Calculated properties

TiAl12 (Cmmm), (1131) surface
functional: r²SCAN
remark: on (1 13 1), next to Al and Ti, at a higher saddle than the lowest, with the bond at 1.22 Å
transition-state energy ETS for dissociative adsorption of N2 (r²SCAN): 0.58 eV